Calculated properties

formula; space group; case; theory; remark; result
Zn₃In₂Se₆; No. 146; Li atom occupying a Zn lattice site (Li_Zn); DD-RSH-CAM; further charges may be stable; "(0/-) acceptor level above the valence band 0.63 eV; (0/-) acceptor level below the conduction band 1.68 eV"
K2YRuO6; Fm-3m; -; PET-OMAD-S (machine-learned potential); without LO-TO splitting; maximum zone-center phonon frequency (no LO-TO splitting) 807 1/cm